First-principles data

At the HSE06 + SOC level, p-type transport in Cs2HfF6 (caesium hexafluorohafnate) (space group P-3m1, #164) (remark: The holes are so heavy that they may hop rather than move in bands, which the calculation assumes) shows a Seebeck coefficient at 900 K (doping 1e+18 per cm³) of 926 μV/K, a Seebeck coefficient at 900 K (doping 1e+19 per cm³) of 728 μV/K, a Seebeck coefficient at 900 K (doping 1e+20 per cm³) of 529 μV/K and a Seebeck coefficient at 900 K (doping 1e+21 per cm³) of 332 μV/K.

At the HSE06 + SOC level, negative charge carriers (e⁻) in CsTa(PO4)2 (space group C2/m, #12) shows a Seebeck coefficient at 900 K (doping 1e+18 per cm³) of -722 μV/K, a Seebeck coefficient at 900 K (doping 1e+19 per cm³) of -524 μV/K, a Seebeck coefficient at 900 K (doping 1e+20 per cm³) of -328 μV/K and a Seebeck coefficient at 900 K (doping 1e+21 per cm³) of -146 μV/K.

At the HSE06 + SOC level, negative charge carriers (e⁻) in La6MgGe2S14 (space group P3, #143) shows a Seebeck coefficient at 900 K (doping 1e+18 per cm³) of -656 μV/K, a Seebeck coefficient at 900 K (doping 1e+19 per cm³) of -458 μV/K, a Seebeck coefficient at 900 K (doping 1e+20 per cm³) of -261 μV/K and a Seebeck coefficient at 900 K (doping 1e+21 per cm³) of -85 μV/K.

At the HSE06 + SOC level, negative charge carriers (e⁻) in RbAlO2 (rubidium aluminate) (space group Fd-3m, #227) shows a Seebeck coefficient at 900 K (doping 1e+18 per cm³) of -516 μV/K, a Seebeck coefficient at 900 K (doping 1e+19 per cm³) of -319 μV/K and a Seebeck coefficient at 900 K (doping 1e+20 per cm³) of -141 μV/K.

At the r²SCAN + SOC level, negative charge carriers (e⁻) in TbAuGe (space group P63mc, #186) (remark: The undoped crystal's own electrons and holes change the coefficient by 10 μV/K or more up to 10²¹ per cm³ at 300 K, up to 10²¹ at 600 K and up to 10²¹ at 900 K, and the second set's often at heavier doping and lower temperature too. Those values hang on the overlap, and on giving electrons and holes the same relaxation time. r2SCAN can close a real gap. In the DFT code and without spin-orbit coupling, HSE06 gives these bands no gap) shows a Seebeck coefficient at 900 K (doping 1e+18 per cm³) of -13 μV/K, a Seebeck coefficient at 900 K (doping 1e+19 per cm³) of -14 μV/K, a Seebeck coefficient at 900 K (doping 1e+20 per cm³) of -24 μV/K and a Seebeck coefficient at 900 K (doping 1e+21 per cm³) of -79 μV/K.

According to r²SCAN + SOC, p-type transport in ordered ZnSn0.5Si0.5As2 (space group I-4, #82) (remark: The undoped crystal's own electrons and holes change the coefficient by 10 μV/K or more up to 10¹⁸ per cm³ at 900 K, and the second set's often at heavier doping and lower temperature too. Those values hang on the gap, and on giving electrons and holes the same relaxation time. r2SCAN usually makes a gap too narrow. HSE06 gives these bands a gap of 1.31 eV) has a Seebeck coefficient at 900 K (doping 1e+18 per cm³) of 609 μV/K, a Seebeck coefficient at 900 K (doping 1e+19 per cm³) of 456 μV/K, a Seebeck coefficient at 900 K (doping 1e+20 per cm³) of 268 μV/K and a Seebeck coefficient at 900 K (doping 1e+21 per cm³) of 118 μV/K.

At the HSE06 + SOC level, negative charge carriers (e⁻) in alpha-plumbous oxide (space group P4/nmm, #129) shows a Seebeck coefficient at 900 K (doping 1e+18 per cm³) of -561 μV/K, a Seebeck coefficient at 900 K (doping 1e+19 per cm³) of -364 μV/K and a Seebeck coefficient at 900 K (doping 1e+20 per cm³) of -178 μV/K.

According to r²SCAN + SOC, negative charge carriers (e⁻) in LuBiO4 (space group C2/c, #15) (remark: The undoped crystal's own electrons and holes change the coefficient by 10 μV/K or more up to 10¹⁸ per cm³ at 900 K, and the second set's often at heavier doping and lower temperature too. Those values hang on the gap, and on giving electrons and holes the same relaxation time. r2SCAN usually makes a gap too narrow. HSE06 gives these bands a gap of 2.07 eV) has a Seebeck coefficient at 900 K (doping 1e+18 per cm³) of -474 μV/K, a Seebeck coefficient at 900 K (doping 1e+19 per cm³) of -299 μV/K and a Seebeck coefficient at 900 K (doping 1e+20 per cm³) of -130 μV/K.

According to HSE06 + SOC, p-type transport in NH4BPO4F (space group P213, #198) (remark: The holes are so heavy that they may hop rather than move in bands, which the calculation assumes) has a Seebeck coefficient at 900 K (doping 1e+18 per cm³) of 865 μV/K, a Seebeck coefficient at 900 K (doping 1e+19 per cm³) of 667 μV/K, a Seebeck coefficient at 900 K (doping 1e+20 per cm³) of 468 μV/K and a Seebeck coefficient at 900 K (doping 1e+21 per cm³) of 268 μV/K.

At the r²SCAN + SOC level, negative charge carriers (e⁻) in Ag3Bi3SnSe8 (space group R-3m, #166) (remark: The undoped crystal's own electrons and holes change the coefficient by 10 μV/K or more up to 10¹⁹ per cm³ at 300 K, up to 10²⁰ at 600 K and up to 10²⁰ at 900 K, and the second set's often at heavier doping and lower temperature too. Those values, of which some even have their sign reversed, hang on the gap, and on giving electrons and holes the same relaxation time. r2SCAN usually makes a gap too narrow. HSE06 gives these bands a gap of 0.45 eV) shows a Seebeck coefficient at 900 K (doping 1e+18 per cm³) of 94 μV/K, a Seebeck coefficient at 900 K (doping 1e+19 per cm³) of 78 μV/K, a Seebeck coefficient at 900 K (doping 1e+20 per cm³) of -65 μV/K and a Seebeck coefficient at 900 K (doping 1e+21 per cm³) of -84 μV/K.

According to r²SCAN + SOC, p-type transport in CdBeSe2 (space group I-42d, #122) has a Seebeck coefficient at 900 K (doping 1e+18 per cm³) of 687 μV/K, a Seebeck coefficient at 900 K (doping 1e+19 per cm³) of 489 μV/K, a Seebeck coefficient at 900 K (doping 1e+20 per cm³) of 297 μV/K and a Seebeck coefficient at 900 K (doping 1e+21 per cm³) of 135 μV/K.

At the HSE06 + SOC level, negative charge carriers (e⁻) in CdC7H2O6·3H2O (space group P1, #1) (remark: The electrons are so heavy that they may hop rather than move in bands, which the calculation assumes) shows a Seebeck coefficient at 900 K (doping 1e+18 per cm³) of -785 μV/K, a Seebeck coefficient at 900 K (doping 1e+19 per cm³) of -587 μV/K, a Seebeck coefficient at 900 K (doping 1e+20 per cm³) of -388 μV/K and a Seebeck coefficient at 900 K (doping 1e+21 per cm³) of -184 μV/K.

According to HSE06 + SOC, negative charge carriers (e⁻) in double perovskite NaBa2IO6 has a Seebeck coefficient at 900 K (doping 1e+18 per cm³) of -547 μV/K, a Seebeck coefficient at 900 K (doping 1e+19 per cm³) of -350 μV/K and a Seebeck coefficient at 900 K (doping 1e+20 per cm³) of -166 μV/K.

At the r²SCAN + SOC level, holes in ScCoC2 (space group P4/nmm) (remark: The undoped crystal's own electrons and holes change the coefficient by 10 μV/K or more up to 10²⁰ per cm³ at 300 K, up to 10²¹ at 600 K and up to 10²¹ at 900 K, and the second set's often at heavier doping and lower temperature too. Those values, of which some even have their sign reversed, hang on the overlap, and on giving electrons and holes the same relaxation time. r2SCAN can close a real gap) shows a Seebeck coefficient at 900 K (doping 1e+18 per cm³) of -14 μV/K, a Seebeck coefficient at 900 K (doping 1e+19 per cm³) of -14 μV/K, a Seebeck coefficient at 900 K (doping 1e+20 per cm³) of -13 μV/K and a Seebeck coefficient at 900 K (doping 1e+21 per cm³) of -4 μV/K.

At the HSE06 + SOC level, holes in Al4GeS7 (space group Pmn21) shows a Seebeck coefficient at 900 K (doping 1e+18 per cm³) of 790 μV/K, a Seebeck coefficient at 900 K (doping 1e+19 per cm³) of 591 μV/K, a Seebeck coefficient at 900 K (doping 1e+20 per cm³) of 392 μV/K and a Seebeck coefficient at 900 K (doping 1e+21 per cm³) of 189 μV/K.

At the r²SCAN + SOC level, negative charge carriers (e⁻) in Sr4OF6 (space group P42/nmc, #137) shows a Seebeck coefficient at 900 K (doping 1e+18 per cm³) of -561 μV/K, a Seebeck coefficient at 900 K (doping 1e+19 per cm³) of -364 μV/K and a Seebeck coefficient at 900 K (doping 1e+20 per cm³) of -178 μV/K.